Calculated properties

CaCs2F4 in I4/mmm by r2SCAN → volume of the unit cell 299.7 Å³, number of atoms in the cell 14, volume per atom 21.41 Å³
In3LuO6 in R3 by PBE → volume of the unit cell (hexagonal axes, 30 atoms) 401.7 Å³